r2SCAN meta-GGA gives HfNi2Pt (Cmcm) a conventional cell volume (Z = 4) of 221.3 Å³ and a volume per atom of 13.83 Å³.
r2SCAN+U gives LaTi(PO₄)₂ (C2) a conventional cell volume (24 atoms) of 309.6 Å³ and a volume per atom of 12.90 Å³.
r2SCAN meta-GGA predicts that YMnNi₄ (Cmmm) has a conventional cell volume (12 atoms) of 167.2 Å³ and a volume per atom of 13.93 Å³.
MS-PBEl predicts that HfPdAgSn (F4̄3m) has a conventional cell volume (16 atoms) of 291.7 Å³.